Simulation summary

| compound | symmetry | case | method | remark | result |
|---|---|---|---|---|---|
| FeInMg3N4 | P-1 | - | r2SCAN meta-GGA | - | formation energy -0.5 eV per atom |
| Co6Ge6Zr | P6/mmm | (11-22)-oriented surface, NM calculation | r2SCAN meta-GGA | - | work function 4.6 eV |
| Ba2SrTeO6 | R-3 | at 300 K | r2SCAN meta-GGA | - | frequency below which heat is carried in 100 nm grains (50%) 133 cm-1; frequency below which heat is carried in 100 nm grains (90%) 418 cm-1 |
| As2BiCs5Si | P21/m | - | G0W0 with spin-orbit coupling | - | calculated band gap 1.2 eV |
| Ba4O12PbTi3 | Im-3m | - | r2SCAN meta-GGA | - | energy above hull 20 meV/atom; cohesive energy 5.97 eV/atom; density 6.75 g/cm³; formation energy with spin-orbit coupling -3.003 eV/atom |
| Tl2Cu3Br8 | C2/m | - | r2SCAN+U+rVV10 | - | resistivity times mean free path along worst axis 118 ×10⁻¹⁶ Ω m² |
| S2SeZr | P21/m | (101)-oriented surface, S-terminated, with ZrS, Se and S beneath, from the bulk band edges | r2SCAN+rVV10 | - | surface ionization energy 5.3 eV |
| cubic pyrochlore Ca2O7Ta2 | - | Sr incorporated on the Ca sublattice, sublattice concentration 1/8 | HSE06 hybrid DFT | - | calculated widest gap near the Fermi level 3.546 eV; calculated gap between filled and empty levels 3.546 eV |
| FePd(001) (P4/mmm) grown on LaPd3(100) (Pm-3m) | - | - | r2SCAN+rVV10 | - | work of separation 4.27 J/m²; shortest distance across 2.56 Å; contact potential -0.175 eV |
| CoMgPtSc | F-43m | - | r2SCAN meta-GGA | - | states at the Fermi level per eV per atom of its element (Sc 3d) 0.47; states at the Fermi level per eV per atom of its element (Co 3d) 0.23; states at the Fermi level per eV per atom of its element (Pt 5d) 0.063 |
| CaEu2AsBr3 | P4/mmm | - | r2SCAN+rVV10 | - | absorption of a small sphere in water (400 to 700 nm) 8.9 μm²/μm³; absorption of a small sphere in water (700 to 1350 nm) 3.4 μm²/μm³ |
| Ca3Cr2H12 | P-3m1 | - | r2SCAN meta-GGA | - | volume 10 Å³ per atom |
| CaSnS2 | P21/m | - | HSE06+SOC | - | undoped Seebeck coefficient (best conducting, 600 K) 194 μV/K; undoped Seebeck coefficient (best conducting, 900 K) 137 μV/K; undoped Seebeck coefficient (second, 600 K) 185 μV/K; undoped Seebeck coefficient (second, 900 K) 151 μV/K; undoped Seebeck coefficient (third, 600 K) -747 μV/K; undoped Seebeck coefficient (third, 900 K) -558 μV/K |
| AlInO3 | Pm-3m | - | SevenNet-l3i5 (machine-learned potential) | - | formation energy -1.8 eV per atom |
| Hf3C2 | R-3m | (11-20) surface, 4.9 Å film | PET-OMAD-S (machine-learned potential) | - | surface energy 2.9 J/m² |
| Ga2Te5(100) (I4/m) grown on GaAs(111)B (F-43m) | - | - | r2SCAN+rVV10 | - | work of separation 0.872 J/m²; shortest distance across 2.59 Å; interface dipole 0.146 eV |
| GaMgSn4 | P21/c | - | r2SCAN meta-GGA | - | states at Fermi level with spin-orbit coupling 0.43 per eV per atom |
| MgSe2Sr | R-3m | - | r2SCAN meta-GGA | - | mean electron effective mass 0.41 electron masses |
| CeEu2O6Ta | P21/c | - | r2SCAN+U | - | formation energy -3.5 eV per atom |
| CaMg3N6Ta2 | C2/m | - | r2SCAN meta-GGA | - | hole mass (at 9° from [101]) 0.36 m_e; hole mass (at 23° from c) 1.6 m_e; hole mass (along b) 1.8 m_e |
| CaPd6Sc | P4/mmm | - | r2SCAN meta-GGA | metallic, and in good metals electrons carry most of the heat | bulk over shear modulus 3.09; longitudinal sound speed 4.46 km/s; transverse sound speed 2.12 km/s; mean sound speed 2.39 km/s; Debye temperature 280 K; minimum lattice thermal conductivity 0.75 W/(m K) |
| TiNbCo2 | P4/mmm | - | r2SCAN meta-GGA | - | nearest neighbours (Ti–Co) 2.59 Å; nearest neighbours (Nb–Co) 2.67 Å |
| Cs2H7KMg2 | I4/mmm | - | r2SCAN shifted to the HSE06 gap | - | refractive index at long wavelengths 1.82; electronic permittivity 3.31; refractive index at 589 nm 1.87; birefringence at long wavelengths 0.017; birefringence at 589 nm 0.018; Abbe number 22 |
| Ru2Te5Zn | Imm2 | - | r2SCAN+rVV10 | - | formation energy -0.3 eV per atom |